Simulation summary

Calculations on spinel LiV2O4 (u: 3.5, double counting: following, kelvin: 600) with PBEsol+DMFT at 600 K with U = 3.5 eV, paramagnetic yield a PM-state E_gap (DMFT) of 0.0 eV, a DMFT mass enhancement 1/Z of 2.7, a γ_DMFT per f.u. of 105.6 mJ/(mol K²), a max. long-lived local moment m_z (DMFT, PM phase) of 1.1 μB and a largest DMFT instantaneous local moment m_inst along the spin quantisation axis of 1.77 μB. Experiment gives LiV2O4 (spinel, Fd-3m) a Sommerfeld coefficient of 399 mJ/(mol K²) (approximate, low temperature).